First-principles data

[r2SCAN] Ta6C5 [C2/m]: shortest C–X distance (X in the first shell) = 2.129 Å, largest C–ligand distance in the first coordination shell = 2.253 Å